Simulation summary

formula & symmetry & theory & result \\
\hline
face-centered tetragonal indium metal & - & PET-OMat-S (machine-learned potential) & volume of the unit cell (2 atoms) 55.02 Å³; volume per atom 27.51 Å³ \\
WSSe & Pm & r2SCAN+D3(BJ) & unit cell volume (12 atoms) 231.3 Å³ \\
La$_2$Mn$_3$Ge$_5$ & Ibam & DFT-r2SCAN & volume of the unit cell (40 atoms) 785.2 Å³ \\
La$_4$YSb$_5$ & I4/m & r2SCAN+rVV10 & cell volume (20 atoms) 675.6 Å³; volume per atom 33.78 Å³ \\
AuCuIn$_2$Se$_4$ & I$\bar{4}$ & DFT-PBEsol & cell volume V 408.3 Å³; number of atoms in the cell 16 \\
Ga$_6$AsSb$_5$ & Cm & MACE-MPA-0 (machine-learned potential) & unit cell volume 691.0 Å³; number of formula units Z 2; volume per atom 28.79 Å³ \\
ordered Mg$_{0.5}$Cd$_{0.5}$Te & I$\bar{4}$2d & DFT-PBEsol & cell volume 540.6 Å³; number of atoms in the cell 16 \\
calcite-type gallium orthoborate & R$\bar{3}$c & PET-OMat-S (machine-learned potential) & cell volume (hexagonal axes) 267.9 Å³; number of atoms in the cell 30 \\